Calculated properties

Cl6 I1 P1 [No. 113] by r²SCAN+D4 -> volume of the conventional unit cell 493.8 Å³, number of atoms in the cell 16
F1 Mg2 N1 [No. 227] by r2SCAN -> cell volume V (64 atoms) 700.2 Å³, volume per atom 10.94 Å³
L21 ZrNi2In by PET-OMAD-S (machine-learned potential) -> unit-cell volume 241.9 Å³, number of formula units Z 4, volume per atom 15.12 Å³
Pb3SeTe2 [I4/mmm] by MACE-MPA-0 (machine-learned potential) -> unit cell volume (Z = 2) 405.0 Å³, volume per atom 33.75 Å³
As2 Hf1 [No. 62] by PBEsol -> unit cell volume (Z = 4) 219.5 Å³
B3 BeS by BLYP -> unit cell volume 119.4 Å³, number of formula units Z 4
Ce2 Ni5 Zn2 [No. 166] by r2SCAN -> cell volume (hexagonal axes, Z = 6) 802.4 Å³
Hf1 Pd2 Zr3 [No. 99] by r2SCAN -> volume of the conventional unit cell (6 atoms) 119.0 Å³
L10 PdHg by r2SCAN -> volume of the unit cell 35.31 Å³, number of atoms in the cell 2
Sb2 Sc2 Se1 Te5 [No. 8] by PBE+D3(BJ) -> cell volume V (20 atoms) 586.6 Å³
B4 MgS by PBE0 -> unit cell volume 90.43 Å³, number of formula units Z 2, volume per atom 22.61 Å³
ZnInAl3 [Cm] by PET-OMAD-S (machine-learned potential) (remark: doubtful) -> volume of the unit cell 191.1 Å³, number of atoms in the cell 10
A15 V3Pt [No. 223] by MACE-MPA-0 (machine-learned potential) -> unit-cell volume 111.1 Å³, number of atoms in the cell 8, volume per atom 13.88 Å³
CrB-type NbB [Cmcm] by MACE-MPA-0 (machine-learned potential) -> unit cell volume (8 atoms) 92.38 Å³
Mg3GaSn4 [Pmmm] by r2SCAN -> unit cell volume (Z = 1) 185.7 Å³
Ag1 Pt1 Ti6 [No. 200] by PET-OMAD-S (machine-learned potential) -> cell volume V (8 atoms) 126.5 Å³
Ni5 Pr1 [No. 191] by HSEsol -> unit cell volume (6 atoms) 81.84 Å³
Ga3 Hf1 Nb2 Ni6 [No. 71] by SevenNet-l3i5 (machine-learned potential) -> conventional cell volume (24 atoms) 328.5 Å³
Ca2 F1 P1 [No. 59] by PBEsol -> volume of the unit cell (Z = 2) 165.7 Å³, volume per atom 20.72 Å³
Te1 Ti1 [No. 187] by r²SCAN+rVV10+SOC -> conventional cell volume (2 atoms) 41.97 Å³
Bi1 In4 P2 Sb1 [No. 115] by PET-OMAD-S (machine-learned potential) -> cell volume 243.1 Å³, number of atoms in the cell 8, volume per atom 30.39 Å³
Cs4 F5 K1 [No. 79] by PBEsol -> unit-cell volume 497.9 Å³, number of formula units Z 2
MgCr3HfN5 [P21/m] by r2SCAN -> unit cell volume (20 atoms) 193.6 Å³
W2Mo2Ru10AgIr [Imm2] by HSE06 -> unit cell volume 446.7 Å³, number of formula units Z 2